Simulation summary

Compound & Symmetry & Case & Theory & Remark & Result \\
\hline
GaInYLa & - & thin film exposing the (110) face, about 8 Å thick, with Sn for the outermost In & DFT (r2SCAN) & - & DOS within ~0.2 eV of E$_F$ 0.738 states/eV per atom \\
Cu3Au-type Au$_3$Pd & - & - & DFT (r2SCAN) & doubtful & DOS within ~0.2 eV of E$_F$ 0.278 states/eV per atom; average v$_F$ 9.199 10⁵ m/s \\
Lu$_3$SeS$_2$ & P$\bar{3}$m1 & - & GAM & - & DOS within ~0.2 eV of E$_F$ 0.502 states/eV per atom \\
Au$_4$ScCa$_3$ & P4/mmm & -4.5% biaxial strain in the (001) plane, other dimensions held & DFT-PBEsol & - & DOS within ~0.2 eV of E$_F$ 0.629 states/eV per atom; direction-averaged in-plane stress σ$_{ip}$ (positive for tension) -8.340 GPa \\